First-principles data

Q: What does r²SCAN give for Pd2AlSn4 in R-3m?
A: The 5p orbital population per Sn atom (occupied states) is 2.5 and the EF-referenced center of mass of the occupied Sn 5p partial DOS is -3.34 eV.

Q: What does r²SCAN give for YbPtO3 in Cmcm?
A: The Drude plasma frequency is 0.81 eV, the root-mean-square Fermi velocity is 0.42 ×10⁵ m/s, the product of resistivity and mean free path is 52.5 ×10⁻¹⁶ Ω m², the ωp,min is 0.20 eV, the plasma frequency along the direction where it is highest is 1.31 eV and the ρ × λ (best axis) is 26.5 ×10⁻¹⁶ Ω m².